Simulation summary

Calculations on Ti2TaCu6 [P6/mmm] with PET-MAD-S 1.6 (machine-learned potential) yield a bulk modulus K of 138 GPa.

Calculations on a Be-on-Ga substitution next to a Li-on-Ga substitution in beta-gallia [C2/m] with DFT (r2SCAN) yield an E(0/-) - E_VBM of 0.57 eV, an E(-/2-) - E_VBM of 0.88 eV and an E(2-/3-) - E_VBM of 1.52 eV.

With HSE06 + spin-orbit coupling, we obtain for electron carriers in C5H5N2NaO4 [P-1] (remark: The electrons are so heavy that they may hop rather than move in bands, which the calculation assumes) a Seebeck coefficient at 600 K and a carrier concentration of 1e+18 cm⁻³ of -771 μV K⁻¹, a Seebeck coefficient at 600 K and a carrier concentration of 1e+19 cm⁻³ of -573 μV K⁻¹, a Seebeck coefficient at 600 K and a carrier concentration of 1e+20 cm⁻³ of -374 μV K⁻¹ and a Seebeck coefficient at 600 K and a carrier concentration of 1e+21 cm⁻³ of -173 μV K⁻¹.

With r2SCAN+U, we obtain for AgFe(SeO3)2 [Pna2_1] (remark: without LO-TO splitting) a highest optical phonon frequency at Γ of 815 cm⁻¹.